At the DFT-r2SCAN level, interstitial Li (Li_i) diffusion in rhombohedral YOF (q=+1) (remark: The lowest form's or the saddle's largest moves, in the smaller cell and then in HSE06, add up to over 0.8 Å, so HSE06's value is less sure) shows a barrier to migration along the (0 0 1) plane of 1.99 eV and an upper limit of the migration energy for three-dimensional diffusion of 2.08 eV.
According to r2SCAN+rVV10 with HSE06 band edges, the C2/c SrGeO3(11-1)/C2/c SrSiO3(100) heterojunction, coincidence cell 4 has a valence band discontinuity ΔEv (positive if higher in SrGeO3) of -0.995 eV and a conduction band discontinuity ΔEc (positive if higher in SrGeO3) of -2.18 eV.
According to r2SCAN+U, Tl2AgCuF8 [P-1] has a Tl 6s PDOS at EF (states/eV/Tl atom) of 0.31, a Tl 6p PDOS at EF (states/eV/Tl atom) of 0.027, an Ag 4d PDOS at EF (states/eV/Ag atom) of 0.064, a Cu 3d PDOS at EF (states/eV/Cu atom) of 0.062 and a F 2p PDOS at EF (states/eV/F atom) of 0.050.
According to DFT-r2SCAN, Na4SrHg3F12 [Im-3] has a calculated direct gap Eg,dir with spin-orbit coupling included of 2.59 eV.
At the r2SCAN+rVV10 level, YScSbSe [R3m] shows a 450 nm reflectance of 35 %, a 550 nm reflectance of 39 %, a 633 nm reflectance of 39 % and a 650 nm reflectance of 39 %.
According to r2SCAN+rVV10 with HSE06 band edges, the point defect Se_i in Cd4Se3S [Pmn21] has a ZPL energy for electron capture by the +1 charge state of 1.25 eV, a dFC (electron capture, initial charge state +1) of 0.37 eV, a mean phonon energy of the q → q − 1 electron-capture transition with q = +1 of 18 meV, a S (Huang–Rhys, lower bound) for e⁻ capture at q = +1 of 20.6, a classical ΔEb for nonradiative electron capture at charge +1 of 0.52 eV and a vertical emission energy for radiative electron capture by the +1 state of 0.88 eV.
At the DFT (LDA) level, NiAlSb [F-43m] shows a lowest zone-center optical phonon frequency (negative if imaginary) of 209.1 1/cm.
At the r2SCAN+rVV10 level, FrRb2I3 [P-3m1] shows a hole eff. mass (ab plane) of 2.8 m₀ and a hole effective mass along the c axis of 3.2 m₀.
At the r2SCAN-L level, MgPt [P4/mmm] shows an average volume per atom of 15.6 Å3/atom.
According to DFT-r2SCAN, Y2Pt4AgAl3 [P-4m2] has a shear modulus of elasticity of 32.4 GPa, an elastic modulus of 90.1 GPa, a ν of 0.39, a calculated density of 10.3 g/cm^3, a bulk modulus of elasticity of 135 GPa and an AU of 1.3.
At the DFT-r2SCAN level, Li2FeTe2 [C2/m] shows an average volume per atom of 22.6 Å3/atom.
At the HISS level, the (11-20) surface of Ti2PtNiAl2 [P-6m2] (4.3 Å film) shows a workfunction of 4.60 eV.
According to DFT-r2SCAN, HfCu2Zn10 [Fmmm] has a ρ × λ (worst axis) of 18.3 ×10⁻¹⁶ Ω m².
At the PET-OMat-S (machine-learned potential) level, V3Se4 [P63/m] shows a formation energy of -0.73 eV/atom.
According to PBEsol+DMFT, TiB3 [C2/m] has a largest long-lived d-shell local moment in the paramagnetic state of 0.094 μB, a maximum instantaneous local moment of a d shell of 1.559 μB and a quasiparticle mass renormalization of 1.069.
At the r2SCAN with HSE06 band edges level, the NbSi3/a-ZrO2 interface (remark: a learned potential made the glass; doubtful) shows an EF − Ev at the interface of 4.005 eV.
According to r2SCAN+D3(BJ), Ag2Ga2SSe3 [C2] has an average volume per atom of 23.4 Å3/atom.
At the HISS level, Sc4Hf2TlIn [P4/mmm] (2 + 2 superlattice) shows a density of states within about 0.4 eV of the Fermi energy of 0.751 states/eV per atom.
According to DFT-r2SCAN, Zn2SiO4 [I-42m] has a Zn root mean square displacement (1D RMSD) at 0 K of 0.043 Å, a Si root mean square displacement (1D RMSD) at 0 K of 0.042 Å and an O root mean square displacement (1D RMSD) at 0 K of 0.056 Å.
According to rMS-RPBEl, Nb2Si3C5 [I-4m2] has a density of states within about 0.2 eV of the Fermi energy of 0.249 states/eV per atom.
According to DFT-r2SCAN, the (10-10) surface of WTi2O6 [P-31m] (4.3 Å film) has a workfunction of 3.07 eV.
At the DFT-r2SCAN level, Bi12O16(AsO4) [I23] shows a minimum As–O interatomic distance of 1.70 Å and a minimum Bi–O interatomic distance of 2.11 Å.
At the DFT-r2SCAN level, SrPd12B6 [R-3m] shows a formation energy of -0.28 eV/atom.
At the r2SCAN+rVV10 with HSE06 band edges level, the point defect Se_i in antifluorite Na2Se (in the growth that favours it most) (remark: further charges may be stable) shows a defect formation energy at the valence band maximum (q = +3) of 1.04 eV, a defect formation energy at the valence band maximum (q = +2) of 0.39 eV, a defect formation energy at the valence band maximum (q = +1) of 0.81 eV, a defect formation energy at the valence band maximum (q = 0) of 1.19 eV, a defect formation energy at the valence band maximum (q = -1) of 3.52 eV and a defect formation energy at the valence band maximum (q = -2) of 6.04 eV.